Simulation summary

Hf$_4$ZrSe$_8$Te$_2$ (Cm), sheet, 2-layer by r²SCAN+D3(BJ) -> cleavage energy 0.35 J m⁻²
Ga2S3 (Cmc21), sheet, 2 layers by rVV10 -> cleavage energy 0.37 J m⁻²
HfP$_2$O$_6$F$_2$ (P$\bar{3}$m1), sheet, 3-layer by rVV10 -> cleavage energy 0.30 J m⁻²
TeSeF (P-1), sheet, 3 layers by rVV10 -> cleavage energy 0.47 J m⁻²
HfPtS$_3$Se (Pm), sheet, 1-layer by PET-OMAD-S+D3(BJ) (machine-learned potential) -> cleavage energy 0.71 J m⁻²
CdCl2 (R-3m), sheet, 1 layer by rev-vdW-DF2 -> cleavage energy 0.19 J m⁻²
ZrNbTe$_4$ (C2/m), sheet, 2-layer by r²SCAN+D3(BJ) -> cleavage energy 0.45 J m⁻²